Calculated properties

According to DFT-r2SCAN, Ca2MnOsO6 (P21/m) has a unit-cell volume (20 atoms) of 226.0 Å³ and a volume per atom of 11.30 Å³.
At the DFT-PBEsol level, BaSO3 (P21/m, No. 11) shows a unit-cell volume (10 atoms) of 159.1 Å³.
According to OFR2, L11 NiCu has a unit-cell volume (hexagonal axes) of 64.32 Å³, a number of formula units Z of 3 and a volume per atom of 10.72 Å³.
According to MACE-MPA-0 (machine-learned potential), Ni5Si (Cmmm, No. 65) has a unit-cell volume (12 atoms) of 129.6 Å³.
At the DFT-r2SCAN level, Co7Al (Fm-3m, No. 225) shows a unit-cell volume of 355.8 Å³ and a number of atoms in the cell of 32.
At the r2SCAN+rVV10 level, TlBiS2 (P63/mmc) shows a unit-cell volume of 213.5 Å³, a number of formula units Z of 2 and a volume per atom of 26.69 Å³.
At the r2SCAN+rVV10 level, Bi2TeSe6 (P21, No. 4) shows a unit-cell volume of 1619 Å³, a number of formula units Z of 6 and a volume per atom of 29.98 Å³.
At the DFT-PBE level, CaCH2O3Cl (C2/m, No. 12) shows a unit-cell volume of 394.9 Å³ and a number of formula units Z of 4.
According to optB86b-vdW, ordered GeSe0.5S0.5 (R3m, No. 160) has a unit-cell volume (hexagonal axes, 12 atoms) of 259.6 Å³.
At the PBE+U level, TbFeGe2O7 (C2/m, No. 12) shows a unit-cell volume of 565.4 Å³ and a number of formula units Z of 4.
According to DFT-PBEsol, Hf3Pb2 (P4/mbm) has a unit-cell volume of 225.9 Å³ and a number of atoms in the cell of 10.
At the DFT-r2SCAN level, CrVF4 (C2/m, No. 12) shows a unit-cell volume of 151.6 Å³, a number of formula units Z of 2 and a volume per atom of 12.63 Å³.